First-principles data

tetragonal NbS₂ (No. 87) was studied in DFT (PBEsol), where its conventional cell volume equals 511.2 Å³ and its number of atoms in the cell equals 24. Within DFT (LDA), cubic AlN (No. 225) is found to have a volume of the conventional unit cell (Z = 4) of 64.17 Å³ and a volume per atom of 8.022 Å³. trigonal PuAgKCl₆ (No. 163) was studied in r²SCAN+U, where its unit cell volume (18 atoms) equals 567.4 Å³ and its volume per atom equals 31.52 Å³. Within r²SCAN+D3(BJ), tetragonal AlZn₃Ca (No. 107) is found to have a volume of the conventional unit cell (10 atoms) of 186.3 Å³. rhombohedral GaInSc₆N₈ (No. 160) was studied in DFT (PBEsol), where its unit cell volume (hexagonal axes, 48 atoms) equals 532.7 Å³. Within PET-OMat-S (machine-learned potential), rhombohedral YScS₃ (No. 161) is found to have a unit cell volume (hexagonal axes, 30 atoms) of 696.8 Å³. trigonal AlSc₂N₃ (No. 164) was studied in SevenNet-0 (machine-learned potential), where its volume of the unit cell equals 125.2 Å³ and its number of atoms in the cell equals 12. Within r²SCAN+rVV10, La4Al3O10 (I4/mmm) is found to have a cell volume of 393.0 Å³, a number of atoms in the cell of 34 and a volume per atom of 11.56 Å³. Sc2RhGa3 (P63/mmc) was studied in r²SCAN+rVV10, where its cell volume equals 197.5 Å³ and its number of formula units Z equals 2. Within PET-OMat-S (machine-learned potential), rock-salt YSe is found to have a conventional cell volume (8 atoms) of 192.0 Å³. Within DFT (r2SCAN), tetragonal AuIrRh₂ (No. 123) is found to have a unit cell volume (Z = 1) of 59.08 Å³. triclinic Nb₄Co₂O₁₃ (No. 2) was studied in r²SCAN+U, where its volume of the unit cell (Z = 1) equals 248.1 Å³. rock-salt GaTe was studied in PBE+D3(BJ), where its volume of the conventional unit cell equals 195.8 Å³ and its number of formula units Z equals 4. Within r²SCAN+rVV10, monoclinic In₃AsS₃ (No. 8) is found to have a unit cell volume of 366.8 Å³ and a number of atoms in the cell of 14. rhombohedral TaS (No. 166) was studied in SCAN+rVV10, where its unit cell volume (hexagonal axes, 6 atoms) equals 92.04 Å³. orthorhombic Ag₈SiTe₆ (No. 31) was studied in r²SCAN+rVV10, where its unit cell volume equals 768.9 Å³ and its number of formula units Z equals 2. Within DFT (PBEsol), triclinic GaIn₃Te₄ (No. 2) is found to have a volume of the conventional unit cell (8 atoms) of 224.4 Å³ and a volume per atom of 28.06 Å³. orthorhombic Co₅MoCr₂ (No. 65) was studied in DFT (PBEsol), where its unit cell volume (Z = 2) equals 173.9 Å³ and its volume per atom equals 10.87 Å³. trigonal Cu₂IrMg₆ (No. 164) was studied in DFT (r2SCAN), where its unit-cell volume (Z = 1) equals 153.4 Å³. Nb2AlC MAX phase (P63/mmc) was studied in DFT (PBE), where its volume of the conventional unit cell (8 atoms) equals 117.0 Å³. tetragonal VKCl₂F (No. 123) was studied in r²SCAN+U, where its volume of the conventional unit cell (5 atoms) equals 104.5 Å³. BaO (P63/mmc) was studied in MS2, where its cell volume V (4 atoms) equals 97.96 Å³. tetragonal GaYN₂ (No. 115) was studied in DFT (r2SCAN), where its unit cell volume equals 58.60 Å³ and its number of formula units Z equals 1. orthorhombic Bi₂ZnSrBa (No. 36) was studied in PET-OMat-S+D3(BJ) (machine-learned potential), where its unit cell volume (20 atoms) equals 692.2 Å³.